Task: estimate the DFT-LDA result for CsYIn2Br6 (space group #146).
Answer: calculated maximum bandgap in the neighbourhood of the Fermi energy 2.955 eV and calculated E_LUMO − E_HOMO 2.955 eV

Task: estimate the r²SCAN+rVV10 result for Sr2NbO4 (space group #139).
Answer: D(E) averaged from about 0.2 eV below to about 0.2 eV above E_F 0.411 states/eV per atom

Q: What does r2SCAN meta-GGA give for MgCuAl (space group #38)?
A: The unscreened plasma energy of the conduction electrons is 4.27 eV, the minimum unscreened plasma energy over polarizations is 4.13 eV, the ħω of the lowest plasmon is 13.96 eV, the plasmonic FOM (−Re ε/Im ε) at 633 nm is 0.71, the solar absorptance α_s (opaque) is 25 % and the fraction of daylight transmitted by a 10-nm-thick film is 15 %.

Q: What does MACE-MPA-0 (machine-learned potential) give for LiAgO (space group #216)?
A: The mean atomic volume is 13.5 Å^3/atom.

Task: estimate the LC-ωPBE result for LiNbPtHg (space group #216).
Answer: lowest optical phonon frequency at Γ (imaginary shown as negative) 160.2 cm^-1

Q: What does r²SCAN+U shifted to the HSE06 gap give for Li3CoO3 (space group #2)?
A: The long-wavelength refractive index is 1.90, the electronic contribution to the dielectric constant is 3.60, the n at 589 nm is 1.97, the optical birefringence (λ → ∞) is 0.220, the double refraction for 589 nm light is 0.260 and the Abbe number V_d is 15.

Q: What does r²SCAN+U+rVV10 give for K2MoCl6 (space group #12)?
A: The density is 2.75 g cm⁻³.

Q: What does r²SCAN+rVV10 with HSE06 band edges give for the Zr_Sb defect in rhombohedral SbI3 (chemical potentials set by the host's decomposition products)?
A: The formation energy with the Fermi level at midgap is 0.27 eV.